formula; space group; case; functional; result
LiI; P-3m1; uniaxial strain ∥ [1-100]: -0.5%; HSE06+D3; lowest zone-centre optic mode frequency (negative when imaginary) 44.55 cm⁻¹
Ac3Al5SnO14; P321; -; r2SCAN; "hull distance 0.0 meV per atom; cohesive energy (E_coh) 6.42 eV/atom; density 6.26 g/cc; heat of formation with spin-orbit effects included -3.307 eV/atom"